Calculated properties

* strontium nitride hydride (Sr₂NH) in R-3m: r2SCAN meta-GGA EFG V_zz (Sr) 4.50 ×10²¹ V/m², asymmetry parameter of the electric field gradient at Sr 0.00, magnitude of e²qQ/h at the Sr site 33.2 MHz, highest-frequency Sr NQR line 5.53 MHz, EFG V_zz (N) 1.31 ×10²¹ V/m², asymmetry parameter of the electric field gradient at N 0.00
* Cs₂NaGeCl₅ in Cmc2₁: r²SCAN+rVV10 EFG V_zz (Na) -1.17 ×10²¹ V/m², asymmetry parameter of the electric field gradient at Na 0.99, magnitude of e²qQ/h at the Na site 2.93 MHz, highest-frequency Na NQR line 1.69 MHz, EFG V_zz (Ge) -6.94 ×10²¹ V/m², asymmetry parameter of the electric field gradient at Ge 0.14
* Cd₂Sn₂SbP₃ in C2: r²SCAN+rVV10 EFG V_zz (Cd) 4.36 ×10²¹ V/m², asymmetry parameter of the electric field gradient at Cd 0.16, EFG V_zz (Sn) -1.97 ×10²¹ V/m², asymmetry parameter of the electric field gradient at Sn 0.67, EFG V_zz (Sb) -26.6 ×10²¹ V/m², asymmetry parameter of the electric field gradient at Sb 0.65
* ZrNiBN in P4/nmm: r2SCAN meta-GGA EFG V_zz (N) -1.55 ×10²¹ V/m², asymmetry parameter of the electric field gradient at N 0.00, magnitude of e²qQ/h at the N site 0.767 MHz, highest-frequency N NQR line 0.575 MHz
* Pd₇Ge₂Bi in I4/mmm: r2SCAN meta-GGA EFG V_zz (Ge) -1.13 ×10²¹ V/m², asymmetry parameter of the electric field gradient at Ge 0.00, magnitude of e²qQ/h at the Ge site 5.34 MHz, highest-frequency Ge NQR line 0.889 MHz, EFG V_zz (Bi) 3.96 ×10²¹ V/m², asymmetry parameter of the electric field gradient at Bi 0.00
* AgNpBr₅ in C2/c: r²SCAN+U EFG V_zz (Ag) -5.55 ×10²¹ V/m², asymmetry parameter of the electric field gradient at Ag 0.23
* Pb₂ZnNpO₆ in P2₁/c: r²SCAN+U EFG V_zz (Pb) -10.4 ×10²¹ V/m², asymmetry parameter of the electric field gradient at Pb 0.07, EFG V_zz (Zn) -1.72 ×10²¹ V/m², asymmetry parameter of the electric field gradient at Zn 0.98, magnitude of e²qQ/h at the Zn site 5.08 MHz, highest-frequency Zn NQR line 1.35 MHz
* FeC2O4·2H2O in C2/c: r²SCAN+U+rVV10 EFG V_zz (Fe) 17.5 ×10²¹ V/m², asymmetry parameter of the electric field gradient at Fe 0.27, EFG V_zz (C) 3.56 ×10²¹ V/m², asymmetry parameter of the electric field gradient at C 0.30
* HfCuZn₂ in Cmcm: r2SCAN meta-GGA EFG V_zz (Hf) -25.6 ×10²¹ V/m², asymmetry parameter of the electric field gradient at Hf 0.39, magnitude of e²qQ/h at the Hf site 2089 MHz, highest-frequency Hf NQR line 441 MHz, EFG V_zz (Cu) 3.41 ×10²¹ V/m², asymmetry parameter of the electric field gradient at Cu 0.40
* Hf(H2PO4)(PO4)·2H2O in P21: r²SCAN+rVV10 EFG V_zz (Hf) 6.26 ×10²¹ V/m², asymmetry parameter of the electric field gradient at Hf 0.52, magnitude of e²qQ/h at the Hf site 511 MHz, highest-frequency Hf NQR line 106 MHz
* Y₄RuCd in F-43m: r2SCAN meta-GGA EFG V_zz (Ru) 7.27 ×10²¹ V/m², asymmetry parameter of the electric field gradient at Ru 0.00, magnitude of e²qQ/h at the Ru site 80.8 MHz, highest-frequency Ru NQR line 24.3 MHz, EFG V_zz (Cd) -0.48 ×10²¹ V/m², asymmetry parameter of the electric field gradient at Cd 0.00
* KSr₂Ta₃O₁₀ in P4/mmm: r2SCAN meta-GGA EFG V_zz (K) 0.95 ×10²¹ V/m², asymmetry parameter of the electric field gradient at K 0.00, magnitude of e²qQ/h at the K site 1.38 MHz, highest-frequency K NQR line 0.690 MHz, EFG V_zz (Sr) 2.05 ×10²¹ V/m², asymmetry parameter of the electric field gradient at Sr 0.00
* Sc3Pd2Ag4 in C2/c: r2SCAN meta-GGA EFG V_zz (Pd) 11.3 ×10²¹ V/m², asymmetry parameter of the electric field gradient at Pd 0.57, magnitude of e²qQ/h at the Pd site 180 MHz, highest-frequency Pd NQR line 51.1 MHz
* NiPtGa₆ in C2/m: r2SCAN meta-GGA EFG V_zz (Ni) 2.30 ×10²¹ V/m², asymmetry parameter of the electric field gradient at Ni 0.71, magnitude of e²qQ/h at the Ni site 9.01 MHz, highest-frequency Ni NQR line 4.87 MHz
* Hf₃C₂O in C2/m: r2SCAN meta-GGA EFG V_zz (O) 0.84 ×10²¹ V/m², asymmetry parameter of the electric field gradient at O 1, magnitude of e²qQ/h at the O site 0.517 MHz, highest-frequency O NQR line 0.137 MHz
* TaV₅ in P6₃/mmc: r2SCAN meta-GGA EFG V_zz (Ta) -3.90 ×10²¹ V/m², asymmetry parameter of the electric field gradient at Ta 0.00, magnitude of e²qQ/h at the Ta site 299 MHz, highest-frequency Ta NQR line 64.0 MHz
* Rh2GaP in P21/c: r2SCAN meta-GGA EFG V_zz (Ga) -5.23 ×10²¹ V/m², asymmetry parameter of the electric field gradient at Ga 0.93, magnitude of e²qQ/h at the Ga site 21.6 MHz, highest-frequency Ga NQR line 12.3 MHz, EFG V_zz (P) -3.10 ×10²¹ V/m², asymmetry parameter of the electric field gradient at P 0.90
* K₃Mn₂Br₈ in R-3m: r²SCAN+U+rVV10 EFG V_zz (Mn) -2.54 ×10²¹ V/m², asymmetry parameter of the electric field gradient at Mn 0.00, magnitude of e²qQ/h at the Mn site 20.2 MHz, highest-frequency Mn NQR line 6.07 MHz
* C₁₈H₁₈ClNO in P-1: r²SCAN+rVV10 EFG V_zz (O) -15.4 ×10²¹ V/m², asymmetry parameter of the electric field gradient at O 0.16, magnitude of e²qQ/h at the O site 9.53 MHz, highest-frequency O NQR line 2.85 MHz, EFG V_zz (N) -6.32 ×10²¹ V/m², asymmetry parameter of the electric field gradient at N 0.62
* TiVMnN in I4mm: r2SCAN meta-GGA EFG V_zz (Ti) 1.71 ×10²¹ V/m², asymmetry parameter of the electric field gradient at Ti 0.00, magnitude of e²qQ/h at the Ti site 10.2 MHz, highest-frequency Ti NQR line 2.19 MHz, EFG V_zz (V) -1.06 ×10²¹ V/m², asymmetry parameter of the electric field gradient at V 0.00
* Y₂Ir₄SnGe₃ in P-4m2: r2SCAN meta-GGA EFG V_zz (Y) 3.75 ×10²¹ V/m², asymmetry parameter of the electric field gradient at Y 0.14, EFG V_zz (Sn) -10.7 ×10²¹ V/m², asymmetry parameter of the electric field gradient at Sn 0.00
* Sc₅Co₄Ag in P4/mmm: r2SCAN meta-GGA EFG V_zz (Ag) -6.61 ×10²¹ V/m², asymmetry parameter of the electric field gradient at Ag 0.00
* Sr₂YbIrO₆ in P2₁/c: r2SCAN meta-GGA EFG V_zz (Sr) -4.16 ×10²¹ V/m², asymmetry parameter of the electric field gradient at Sr 0.59, magnitude of e²qQ/h at the Sr site 30.7 MHz, highest-frequency Sr NQR line 4.97 MHz
* Pt₂RhSi in C2/m: r2SCAN meta-GGA EFG V_zz (Rh) -3.06 ×10²¹ V/m², EFG V_zz (Si) -2.65 ×10²¹ V/m², asymmetry parameter of the electric field gradient at Si 0.41
* SrNi₂P₃ in P2₁/c: r2SCAN meta-GGA EFG V_zz (Sr) -7.80 ×10²¹ V/m², asymmetry parameter of the electric field gradient at Sr 0.19, magnitude of e²qQ/h at the Sr site 57.5 MHz, highest-frequency Sr NQR line 9.55 MHz
* Rb5SbO4Cl2 in Amm2: r²SCAN+rVV10 EFG V_zz (Sb) -2.44 ×10²¹ V/m², asymmetry parameter of the electric field gradient at Sb 0.37, magnitude of e²qQ/h at the Sb site 32.0 MHz, highest-frequency Sb NQR line 9.36 MHz, EFG V_zz (Cl) -2.64 ×10²¹ V/m², asymmetry parameter of the electric field gradient at Cl 0.32
* C14H12N2O4Pb in P-1: r²SCAN+rVV10 EFG V_zz (Pb) -19.1 ×10²¹ V/m², asymmetry parameter of the electric field gradient at Pb 0.97
* LaCu6Ga4 in P-6m2: r2SCAN meta-GGA EFG V_zz (La) -3.94 ×10²¹ V/m², asymmetry parameter of the electric field gradient at La 0.00, magnitude of e²qQ/h at the La site 19.6 MHz, highest-frequency La NQR line 4.21 MHz
* BaAcON in Pca2₁: r²SCAN+rVV10 EFG V_zz (O) -0.70 ×10²¹ V/m², asymmetry parameter of the electric field gradient at O 0.25, magnitude of e²qQ/h at the O site 0.432 MHz, highest-frequency O NQR line 0.128 MHz, EFG V_zz (N) 1.00 ×10²¹ V/m², asymmetry parameter of the electric field gradient at N 0.17
* C₂₆H₂₄CoF₂N₈O₁₀ in P-1: r²SCAN+rVV10 EFG V_zz (Co) 11.1 ×10²¹ V/m², asymmetry parameter of the electric field gradient at Co 0.33, magnitude of e²qQ/h at the Co site 113 MHz, highest-frequency Co NQR line 23.9 MHz, EFG V_zz (F) 28.7 ×10²¹ V/m², asymmetry parameter of the electric field gradient at F 0.07
* C₂₈H₁₄Cl₂N₄ in P-1: r²SCAN+rVV10 EFG V_zz (Cl) 36.5 ×10²¹ V/m², asymmetry parameter of the electric field gradient at Cl 0.17, magnitude of e²qQ/h at the Cl site 72.2 MHz, highest-frequency Cl NQR line 36.3 MHz
* YZr3Rh4 in R-3m: r2SCAN meta-GGA EFG V_zz (Y) -2.03 ×10²¹ V/m², asymmetry parameter of the electric field gradient at Y 0.00